Calculated properties

Formula	Space group	Case	Theory	Remark	Highest Γ-point phonon frequency [cm^-1]
Ni5O8	C2/m	-	r²SCAN+U	without LO-TO splitting	693
KGaSn	P63/mmc	-	PBEsol	doubtful: the smearing may have much effect on the result; without LO-TO splitting	207
MgTi2C	P63/mmc	-	PET-OMAD-S (machine-learned potential)	without LO-TO splitting	679
Na2ZnSiS4	I-4	-	r2SCAN	without LO-TO splitting	517
Sr2SmCu2TaO8	P4/mmm	-	r2SCAN	without LO-TO splitting	727
InGa3NAs3	Pm	+3% biaxial strain in the (010) plane, other dimensions held	r2SCAN	without LO-TO splitting	507
TaW6Nb	P4/mmm	-	PET-OMat-S (machine-learned potential)	without LO-TO splitting	249
KLi2Cu3P2	R-3m	-	r2SCAN	without LO-TO splitting	399
YNaOS	R-3m	-	r2SCAN	without LO-TO splitting	535
Mn2CoGe	P4/mmm	-	rVV10	without LO-TO splitting	305
NiZnAs	P4/nmm	-	PBEsol	without LO-TO splitting	256
Lu2RhCuGe4	Amm2	-	SevenNet-0 (machine-learned potential)	without LO-TO splitting	268